Simulation summary

Calculations on Ti2PtAl3 [P6_3/mmc, no. 194] ((0001) biaxial strain, ε = +3%) with MS-B86bl yield a computed bandgap of 0.00 eV.

With BLYP, we obtain for copper silver sulfide (AgCuS) [Cmcm, no. 63] (remark: doubtful: it includes the strain energy of another functional's geometry) an enthalpy of formation of -0.11 eV atom⁻¹.

With r²SCAN+rVV10, we obtain for YAgCuTe3 [P2_1/m, no. 11] a 450 nm reflectance of 34 %, a 550 nm reflectance of 31 %, a 633 nm reflectance of 31 % and a 650 nm reflectance of 31 %.

Calculations on Al on Si's site in SrTiSiO5 [C2/c] with r²SCAN with HSE06 band edges yield a number of unpaired electrons per defect of charge +3 of 2, a number of unpaired electrons per defect of charge 0 of 1 and a number of unpaired electrons per defect of charge -1 of 0.00.